We ran DD-RSH-CAM on a neutral Al-on-P antisite (next to 4 Al) in In2Al3P2As3 (space group Cm) (30-atom cell) (remark: doubtful) and found that its calculated largest E_g near the Fermi energy is 0.302 eV and its total spin magnetic moment of the cell is 2 μ_B.
We ran HISS on BaAg2Si2 (space group I4/mmm) and found that its softest optical mode frequency at q = 0 (negative if unstable) is 73.17 cm^-1.
We ran DFT (r2SCAN) on Sc2IrGa (space group P4/mmm, #123) and found that its optical reflectivity R at 450 nm is 44 %, its optical reflectivity R at 550 nm is 51 %, its optical reflectivity R at 633 nm is 54 % and its optical reflectivity R at 650 nm is 54 %.
When RhICl2 (space group C2/m, #12) is calculated with r²SCAN+rVV10, the electron m* at 3° relative to the a–b plane normal is 1.3 m_0, the electron effective mass along a direction 3° from [100] is 1.8 m_0 and the electron effective mass along b is 2.8 m_0.
When KLa2NbO6 (space group C2/m, #12) (T/K = 600) is calculated with DFT (r2SCAN), the median MFP of heat-carrying phonons is 15 nm, the median group velocity of heat-carrying phonons is 2.7 km s⁻¹ and the median lifetime of heat-carrying phonons is 4.6 ps.
When ZrWRh6 (space group P4/mmm, #123) is calculated with DFT (r2SCAN), the bulk modulus K is 266 GPa.
When HfTi2Ni3PdAs4 (space group Pm, #6) is calculated with DFT (r2SCAN), the electric field gradient V_zz at Hf is -8.17 ×10²¹ V/m², the asymmetry parameter of the electric field gradient at Hf is 0.24, the Hf quadrupolar coupling magnitude is 666 MHz and the highest ν_NQR(Hf) is 142 MHz.
When Ti2WSi2 (space group P4/mbm, #127) is calculated with DFT (PBEsol), the softest optical mode frequency at q = 0 (negative if unstable) is 92.05 cm^-1, the ρ_ab (phonon-limited, 300 K) is 30.15 uOhm cm, the phonon contribution to the c-axis resistivity at room temperature is 33.39 uOhm cm, the λ_e-ph is 0.246 and the average distance an electron travels between collisions at room temperature is 8.120 nm.